Simulation summary

Calculations on AuSbO2 (space group R-3m) with MACE-MPA-0 (machine-learned potential) yield a cell volume (hexagonal axes, Z = 3) of 212.1 Å³.

Calculations on Ga2RuSc6 (space group #189) with PET-OMat-S (machine-learned potential) yield a cell volume of 188.1 Å³ and a number of atoms in the cell of 9.

Calculations on Dy2Rh3Si (space group #166) with DFT (PBE) yield a cell volume (hexagonal axes) of 313.6 Å³, a number of atoms in the cell of 18 and a volume per atom of 17.42 Å³.

Calculations on AcGeRh (space group #129) with r2SCAN meta-GGA yield a cell volume (Z = 2) of 152.3 Å³.

With OFR2, we obtain for CuScSe2 (space group P3m1) a cell volume of 93.90 Å³ and a number of formula units Z of 1.

Calculations on La2Pt2Zn (space group Immm) with SevenNet-0 (machine-learned potential) (remark: doubtful: it relaxed to a cell whose proportions differ from the given one's by over 8%) yield a cell volume of 233.5 Å³ and a number of formula units Z of 2.

Calculations on Co3Fe3Pt2 (space group #69) with EAM (force field) yield a cell volume (Z = 4) of 379.5 Å³.

With PET-OMat-S (machine-learned potential), we obtain for C6Ge5Si3 (space group #8) a cell volume of 364.7 Å³ and a number of formula units Z of 2.